Calculated properties

compound & space group & method & result \\
\hline
Cl$_{29}$Cs$_{11}$Tl$_6$ & C2/m, #12 & r²SCAN+rVV10 & energy above hull 0.0 meV/atom; cohesive energy 3.03 eV/atom; density 4.28 g/cm³; formation energy with spin-orbit coupling -1.701 eV/atom \\
NiPdSn$_2$Zr$_2$ & Pm, #6 & r²SCAN & energy above hull 11 meV/atom; cohesive energy 5.24 eV/atom; density 7.99 g/cm³; formation energy with spin-orbit coupling -0.797 eV/atom \\
Tl4ZnCl6 & Cc & r²SCAN+rVV10 & energy above hull 40 meV/atom; cohesive energy 2.98 eV/atom; density 5.78 g/cm³; formation energy with spin-orbit coupling -1.194 eV/atom \\
SrVO2(SeO3)F & Pbca & r²SCAN & energy above hull 0.0 meV/atom; cohesive energy 5.07 eV/atom; density 4.14 g/cm³ \\
O$_{12}$Pu$_3$Rb$_4$Y & Immm, #71 & r²SCAN+U & energy above hull 45 meV/atom; density 7.06 g/cm³ \\
CoGaAlO4 & P41 & r²SCAN+U & energy above hull 6 meV/atom; density 5.32 g/cm³ \\
InK$_2$LiP$_2$ & Ibam, #72 & r²SCAN+rVV10 & energy above hull 19 meV/atom; cohesive energy 2.85 eV/atom; density 2.93 g/cm³ \\
AlKSe$_2$ & C2/c, #15 & r²SCAN+rVV10 & energy above hull 34 meV/atom; cohesive energy 3.83 eV/atom; density 3.20 g/cm³ \\